First-principles data

## CuErBaS<sub>3</sub> [Cmcm, orthorhombic]
r²SCAN results
mean Bader charge on barium atoms: 1.49 e
mean Bader charge on erbium atoms: 1.95 e
mean Bader charge on copper atoms: 0.41 e
mean Bader charge on sulfur atoms: -1.28 e

## V(C<sub>4</sub>O<sub>4</sub>)(OH)·3H<sub>2</sub>O [P-1, triclinic]
r2SCAN+U+rVV10 results
mean Bader charge on vanadium atoms: 2.03 e
mean Bader charge on hydrogen atoms: 0.65 e
mean Bader charge on carbon atoms: 0.88 e
mean Bader charge on oxygen atoms: -1.27 e

## AlIn<sub>2</sub>Pd<sub>3</sub>Zr<sub>3</sub> [Amm2, orthorhombic]
r²SCAN results
mean Bader charge on zirconium atoms: 1.60 e
mean Bader charge on palladium atoms: -1.89 e
mean Bader charge on indium atoms: -0.19 e
mean Bader charge on aluminum atoms: 1.24 e

## BaMg2IrGa [P4/mmm]
r²SCAN results
mean Bader charge on barium atoms: 1.07 e
mean Bader charge on magnesium atoms: 1.32 e
mean Bader charge on iridium atoms: -3.62 e
mean Bader charge on gallium atoms: -0.10 e